DFT results

[HSE06] ZnGaAsS (space group R3m): E_f = -0.68 eV per atom
[PBEsol] NbFePd4 (space group Cmmm): E_f = -0.28 eV per atom
[HSEsol] ZnBeTe2 (space group I-42d): E_f = -0.53 eV per atom
[r²SCAN] YMg4Pd15 (space group P4/mmm): E_f = -0.54 eV per atom
[r2SCAN+rVV10] Sr2In2Se5 (space group Ima2) (remark: doubtful: it includes the strain energy of another functional's geometry): E_f = -1.37 eV per atom
[r²SCAN] Ti10NiSb5 (space group I422): E_f = -0.57 eV per atom
[r2SCAN0] BeF2 (space group I41/a): E_f = -3.59 eV per atom; vs measured: BeF2 (phase not stated): formation enthalpy -1027 kJ/mol (298 K)
[r²SCAN] RbPuMo2O8 (space group P-3m1): E_f = -2.51 eV per atom